Calculated properties

With DFT-r2SCAN, we obtain for Cu$_2$GeS$_2$Se$_2$Zn (space group #5) (carriers: holes, per-atom: 0.05) a superconducting T$_c$ at 0.05 holes/atom (r2SCAN) of 0.0 K, a r2SCAN superconducting transition temperature from anisotropic theory with 0.05 holes per atom of 0.0 K, an e-ph coupling parameter for 0.05 doped holes per atom using the r²SCAN functional of 0.13 and an Allen–Dynes log-average phonon frequency (0.05 holes/atom, r2SCAN) of 14.1 meV.